compound & space group & method & result \\
\hline
trigonal Y$_2$LuCd$_3$ & P-3m1 & PET-OMat-S (machine-learned potential) & unit-cell volume 155.1 Å³; number of atoms in the cell 6; volume per atom 25.85 Å³ \\
monoclinic TiZr$_5$ & C2/m & HSE06 & unit cell volume (12 atoms) 267.3 Å³ \\